1. SrSiF6 in P4_2/mcm: r²SCAN V/N 13 Å³ per atom
2. Al2WO6 in P4_2/mnm: r²SCAN shear modulus 144 GPa, Young's modulus (Y) 361 GPa, Poisson coefficient 0.25, ρ 6.40 g/cm³, bulk modulus (K) 239 GPa, universal elastic anisotropy index 0.94
3. LaNi3Al9 in R32: r²SCAN interstitial electron count per f.u. 0.63
4. Rb2Cd(SeO3)2 in R-3m: r²SCAN zz component of the Rb electric-field-gradient tensor in its principal axis system -1.04 ×10²¹ V/m², EFG asymmetry parameter η at the Rb site 0.00, Rb quadrupolar coupling constant C_Q (absolute value) 3.36 MHz, frequency of the uppermost Rb NQR line 1.68 MHz, zz component of the Cd electric-field-gradient tensor in its principal axis system -2.14 ×10²¹ V/m², EFG asymmetry parameter η at the Cd site 0.00